Computed values

formula, space group, functional, result
LaAu8Al2, P-1, r²SCAN, EFG tensor eigenvalue V_zz for La -2.53 ×10²¹ V/m²; asymmetry parameter η of the La EFG tensor 0.85; magnitude of e²qQ/h at the La site 12.6 MHz; highest nuclear quadrupole resonance frequency of lanthanum 2.49 MHz; EFG tensor eigenvalue V_zz for Al 1.47 ×10²¹ V/m²; asymmetry parameter η of the Al EFG tensor 0.97
CoNi5Ir6, Immm, r²SCAN, EFG tensor eigenvalue V_zz for Co 2.18 ×10²¹ V/m²; asymmetry parameter η of the Co EFG tensor 0.09; magnitude of e²qQ/h at the Co site 22.2 MHz; highest nuclear quadrupole resonance frequency of cobalt 4.75 MHz
Ag3FeBr6, P21, r²SCAN+U+rVV10, EFG tensor eigenvalue V_zz for Fe -1.67 ×10²¹ V/m²; asymmetry parameter η of the Fe EFG tensor 0.36
Ca5Sn3H, I4/mcm, r²SCAN, EFG tensor eigenvalue V_zz for H 0.05 ×10²¹ V/m²; asymmetry parameter η of the H EFG tensor 0.00; magnitude of e²qQ/h at the H site 0.0036 MHz; highest nuclear quadrupole resonance frequency of hydrogen 0.0027 MHz
CaLaRh4, F-43m, r²SCAN, EFG tensor eigenvalue V_zz for Ca 0.00 ×10²¹ V/m²; EFG tensor eigenvalue V_zz for La 0.00 ×10²¹ V/m²; EFG tensor eigenvalue V_zz for Rh -5.11 ×10²¹ V/m²; asymmetry parameter η of the Rh EFG tensor 0.00
C3H11ClNOP, P-1, r²SCAN+rVV10, EFG tensor eigenvalue V_zz for N 3.36 ×10²¹ V/m²; asymmetry parameter η of the N EFG tensor 0.39; magnitude of e²qQ/h at the N site 1.66 MHz; highest nuclear quadrupole resonance frequency of nitrogen 1.41 MHz; EFG tensor eigenvalue V_zz for Cl 2.53 ×10²¹ V/m²; asymmetry parameter η of the Cl EFG tensor 0.37
Co3Ni2Ir3, C2/m, r²SCAN, EFG tensor eigenvalue V_zz for Ni 1.13 ×10²¹ V/m²; magnitude of e²qQ/h at the Ni site 4.44 MHz; highest nuclear quadrupole resonance frequency of nickel 2.22 MHz
orthorhombic MnFeP, Pnma, r²SCAN, EFG tensor eigenvalue V_zz for Mn -2.06 ×10²¹ V/m²; asymmetry parameter η of the Mn EFG tensor 0.37; magnitude of e²qQ/h at the Mn site 16.5 MHz; highest nuclear quadrupole resonance frequency of manganese 4.81 MHz; EFG tensor eigenvalue V_zz for Fe 1.48 ×10²¹ V/m²; asymmetry parameter η of the Fe EFG tensor 0.49
AgSbH2Cl8, C2/m, r²SCAN+rVV10, EFG tensor eigenvalue V_zz for Ag -1.97 ×10²¹ V/m²; asymmetry parameter η of the Ag EFG tensor 0.28; EFG tensor eigenvalue V_zz for Sb -4.24 ×10²¹ V/m²; asymmetry parameter η of the Sb EFG tensor 0.17; magnitude of e²qQ/h at the Sb site 55.7 MHz; highest nuclear quadrupole resonance frequency of antimony 16.6 MHz
CaCoN, P4/mmm, r²SCAN, EFG tensor eigenvalue V_zz for Ca 5.26 ×10²¹ V/m²; asymmetry parameter η of the Ca EFG tensor 0.00; magnitude of e²qQ/h at the Ca site 5.19 MHz; highest nuclear quadrupole resonance frequency of calcium 1.11 MHz; EFG tensor eigenvalue V_zz for Co 0.59 ×10²¹ V/m²; asymmetry parameter η of the Co EFG tensor 0.00
Cs6InAs3, P21/m, r²SCAN+rVV10, EFG tensor eigenvalue V_zz for In 23.9 ×10²¹ V/m²; asymmetry parameter η of the In EFG tensor 0.11; magnitude of e²qQ/h at the In site 445 MHz; highest nuclear quadrupole resonance frequency of indium 74.2 MHz
ScPt2, I41/amd, r²SCAN, EFG tensor eigenvalue V_zz for Sc -1.31 ×10²¹ V/m²; asymmetry parameter η of the Sc EFG tensor 0.30; magnitude of e²qQ/h at the Sc site 6.95 MHz; highest nuclear quadrupole resonance frequency of scandium 1.48 MHz
YWFe6Co5, Imm2, r²SCAN, EFG tensor eigenvalue V_zz for Y -1.81 ×10²¹ V/m²; asymmetry parameter η of the Y EFG tensor 0.17; EFG tensor eigenvalue V_zz for W -14.1 ×10²¹ V/m²; asymmetry parameter η of the W EFG tensor 0.18
ZrBr2Cl6, C2/c, r²SCAN+rVV10, EFG tensor eigenvalue V_zz for Zr 4.66 ×10²¹ V/m²; asymmetry parameter η of the Zr EFG tensor 0.90; magnitude of e²qQ/h at the Zr site 19.8 MHz; highest nuclear quadrupole resonance frequency of zirconium 5.34 MHz; EFG tensor eigenvalue V_zz for Br 130 ×10²¹ V/m²; asymmetry parameter η of the Br EFG tensor 0.02
Rb3NaCd2F9, P-3m1, r²SCAN, EFG tensor eigenvalue V_zz for Na -0.27 ×10²¹ V/m²; asymmetry parameter η of the Na EFG tensor 0.00; magnitude of e²qQ/h at the Na site 0.671 MHz; highest nuclear quadrupole resonance frequency of sodium 0.335 MHz; EFG tensor eigenvalue V_zz for Cd 0.98 ×10²¹ V/m²; asymmetry parameter η of the Cd EFG tensor 0.00
Na5LaW4O16, I41/a, r²SCAN, EFG tensor eigenvalue V_zz for La -3.04 ×10²¹ V/m²; asymmetry parameter η of the La EFG tensor 0.00; magnitude of e²qQ/h at the La site 15.1 MHz; highest nuclear quadrupole resonance frequency of lanthanum 3.24 MHz; EFG tensor eigenvalue V_zz for W -13.5 ×10²¹ V/m²; asymmetry parameter η of the W EFG tensor 0.38
2H-WSe2, -, r²SCAN+rVV10, EFG tensor eigenvalue V_zz for W -17.4 ×10²¹ V/m²; asymmetry parameter η of the W EFG tensor 0.00; EFG tensor eigenvalue V_zz for Se -8.45 ×10²¹ V/m²; asymmetry parameter η of the Se EFG tensor 0.00
SrY2H8, Immm, r²SCAN, EFG tensor eigenvalue V_zz for Sr -2.04 ×10²¹ V/m²; asymmetry parameter η of the Sr EFG tensor 0.74; magnitude of e²qQ/h at the Sr site 15.0 MHz; highest nuclear quadrupole resonance frequency of strontium 2.39 MHz; EFG tensor eigenvalue V_zz for Y -3.73 ×10²¹ V/m²; asymmetry parameter η of the Y EFG tensor 0.20
EuMg5As4, P-3m1, r²SCAN, EFG tensor eigenvalue V_zz for Eu -1.64 ×10²¹ V/m²; asymmetry parameter η of the Eu EFG tensor 0.00; magnitude of e²qQ/h at the Eu site 35.8 MHz; highest nuclear quadrupole resonance frequency of europium 10.7 MHz
ReIn2H5, I4mm, r²SCAN+rVV10, EFG tensor eigenvalue V_zz for Re -13.3 ×10²¹ V/m²; asymmetry parameter η of the Re EFG tensor 0.00; magnitude of e²qQ/h at the Re site 623 MHz; highest nuclear quadrupole resonance frequency of rhenium 187 MHz; EFG tensor eigenvalue V_zz for In -55.2 ×10²¹ V/m²; asymmetry parameter η of the In EFG tensor 0.06
BaYAgTe3, P21/m, r²SCAN+rVV10, EFG tensor eigenvalue V_zz for Y -1.95 ×10²¹ V/m²; asymmetry parameter η of the Y EFG tensor 0.52
TlAgFeCl5, C2/c, r²SCAN+U+rVV10, EFG tensor eigenvalue V_zz for Tl -9.79 ×10²¹ V/m²; asymmetry parameter η of the Tl EFG tensor 0.71; EFG tensor eigenvalue V_zz for Ag -13.9 ×10²¹ V/m²; asymmetry parameter η of the Ag EFG tensor 0.06; EFG tensor eigenvalue V_zz for Fe -1.29 ×10²¹ V/m²; asymmetry parameter η of the Fe EFG tensor 0.19